DFT results

* cubic calcium vanadium oxide Ca₆VO₈ (Fm-3m, #225): r2SCAN+U unit-cell volume 829.2 Å³, number of atoms in the cell 60
* rock-salt scandium bismuthide (Fm-3m, #225): MACE-MPA-0 (machine-learned potential) unit-cell volume (Z = 4) 218.4 Å³, volume per atom 27.29 Å³
* rhombohedral Mg₂Zn₃Se₄Te (R3m, #160): DFT (PBEsol) unit-cell volume (hexagonal axes) 750.2 Å³, number of formula units Z 3, volume per atom 25.01 Å³
* RuIrNi3Al5 (P1): DFT (r2SCAN) unit-cell volume (Z = 1) 134.8 Å³